Simulation summary

[PBEsol] ThC2 (P3121): unit-cell volume = 135.1 Å³, number of formula units Z = 3, volume per atom = 15.01 Å³
[LDA] ordered Zn0.8Hg0.2O (I4/m, no. 87): unit-cell volume = 203.7 Å³, number of atoms in the cell = 20